First-principles data

Co5Al4 (I4/mmm) by r2SCAN -> unit cell volume 205.7 Å³, number of formula units Z 2
ordered Al0.5In0.5N (Cm) by PBEsol -> unit cell volume 204.8 Å³, number of atoms in the cell 16
MgCo2NiC (P4/mmm) by r2SCAN -> volume of the conventional unit cell (5 atoms) 54.45 Å³, volume per atom 10.89 Å³
Ca2MgO3 (Immm) by LDA -> volume of the unit cell 141.9 Å³, number of formula units Z 2
Y2Cu5Zn5 (Pmmm) by r2SCAN -> cell volume 185.5 Å³, number of atoms in the cell 12
B2 TaRu by LDA -> unit cell volume 30.48 Å³, number of atoms in the cell 2
KAgAu2Se2 (P2/c) by HSE06 -> cell volume V (12 atoms) 370.3 Å³, volume per atom 30.86 Å³
Li3PbTe (R-3m) by r²SCAN+rVV10 -> volume of the unit cell (hexagonal axes) 720.3 Å³, number of atoms in the cell 30
Ag7AsS6 (P2_13) by revPBE+D3 -> unit cell volume 1088 Å³, number of formula units Z 4, volume per atom 19.42 Å³
Lu4PdPtAl2 (Pmm2) by PET-OMat-S (machine-learned potential) -> cell volume V 175.9 Å³, number of atoms in the cell 8
GaAlS2 (I4/mcm) by MACE-MPA-0 (machine-learned potential) -> unit cell volume 336.9 Å³, number of formula units Z 4
SrCaHfNbO6 (I-4) by PBEsol -> volume of the unit cell (20 atoms) 256.1 Å³
cubic perovskite LaFeO3 by PBE -> unit cell volume 57.91 Å³, number of formula units Z 1
HfTi6C2N5 (R3m) by MACE-MPA-0 (machine-learned potential) -> unit cell volume (hexagonal axes, Z = 3) 423.9 Å³
Cr3FeAl4 (P4/mmm) by r2SCAN (remark: not the ground state) -> unit cell volume 108.3 Å³, number of formula units Z 1
NaBe4P3 (R-3m) by PBEsol -> unit cell volume (hexagonal axes) 339.6 Å³, number of formula units Z 3
Hf2Au (I4/mmm) by SevenNet-l3i5 (machine-learned potential) -> unit cell volume 123.8 Å³, number of formula units Z 2
YHf8Al3 (P4/mmm) by r2SCAN -> unit cell volume (Z = 1) 249.5 Å³
Sc2InGaO6 (P-6m2) by PBEsol -> cell volume V 119.1 Å³, number of formula units Z 1
lithium niobate-type MgTiO3 by AM05 -> unit cell volume (hexagonal axes, Z = 6) 307.6 Å³, volume per atom 10.25 Å³
ordered Zr0.5Ti0.5O2 (I-4m2) by LDA -> cell volume V 150.1 Å³, number of atoms in the cell 12
CaZrNi2As2 (P-3m1) by r2SCAN -> volume of the unit cell 105.0 Å³, number of atoms in the cell 6
Ba2PbMoO6 (I4/m) by r2SCAN -> unit cell volume 320.5 Å³, number of formula units Z 2, volume per atom 16.02 Å³
CsNbI6 (R-3m) by PBEsol -> unit cell volume (hexagonal axes, 24 atoms) 1108 Å³, volume per atom 46.16 Å³